DFT results

Cs3RbAu2H6 (space group P-3m1) was studied in r2SCAN+rVV10, where its energy separation between the two highest valence bands equals 0.38 eV.
AuHI (space group Fmmm) was studied in r2SCAN+rVV10, where its energy separation between the two highest valence bands equals 0.71 eV.
Within r2SCAN+rVV10, Rb2SnBr4 (space group Cmmm) is found to have an energy separation between the two highest valence bands of 1.31 eV.
Ag2(SH)Cl (space group P4mm) was studied in r2SCAN+rVV10, where its energy separation between the two highest valence bands equals 0.00 eV.
CaSF (space group Cmce) was studied in r²SCAN, where its energy separation between the two highest valence bands equals 1.63 eV.
Within r²SCAN, LiZrNiAl (space group F-43m) is found to have an energy separation between the two highest valence bands of 0.42 eV.
Within r2SCAN+rVV10, LiSr2InBr6 (space group R3) is found to have an energy separation between the two highest valence bands of 1.44 eV.
FrLiSe (space group P4/nmm) was studied in r2SCAN+rVV10, where its energy separation between the two highest valence bands equals 0.00 eV.
Within r2SCAN+rVV10, Ba3Zr2Se7 (space group I4/mmm) is found to have an energy separation between the two highest valence bands of 0.04 eV.
Within r²SCAN, Ba2Ta2O7 (space group Cmcm) is found to have an energy separation between the two highest valence bands of 0.00 eV.
Within r²SCAN, NaLuS2 (space group R-3m) is found to have an energy separation between the two highest valence bands of 0.00 eV.
Within r²SCAN, La9AlGe3S21 (space group R3) is found to have an energy separation between the two highest valence bands of 0.01 eV.